Rh5Mg2ScP2 in #127 / r²SCAN / bare Drude plasma energy: 3.87 eV / minimum unscreened ħω_p over polarizations: 2.04 eV / lowest bulk plasmon energy: 18.93 eV / Q_LSP (−ε′/ε″) at 633 nm: 0.06 / absorptance averaged over the solar spectrum in the opaque limit: 44 % / daylight transmission at 10 nm thickness: 34 %
Sc2Fe2O7 in #227 / r2SCAN+U / bare Drude plasma energy: 2.30 eV / lowest bulk plasmon energy: 10.28 eV / absorptance averaged over the solar spectrum in the opaque limit: 73 % / daylight transmission at 10 nm thickness: 72 % / average interband dielectric loss factor ε″ over the 800–2500 nm band: 7.6
Sr2Ga2Sn3 in Cmcm / r²SCAN / bare Drude plasma energy: 3.91 eV / minimum unscreened ħω_p over polarizations: 3.31 eV / lowest bulk plasmon energy: 12.09 eV / Q_LSP (−ε′/ε″) at 633 nm: 0.14 / absorptance averaged over the solar spectrum in the opaque limit: 39 % / daylight transmission at 10 nm thickness: 24 %
Al2RhHf in #63 / r²SCAN / bare Drude plasma energy: 4.15 eV / minimum unscreened ħω_p over polarizations: 2.95 eV / lowest bulk plasmon energy: 18.22 eV / Q_LSP (−ε′/ε″) at 633 nm: 0.07 / absorptance averaged over the solar spectrum in the opaque limit: 43 % / daylight transmission at 10 nm thickness: 27 %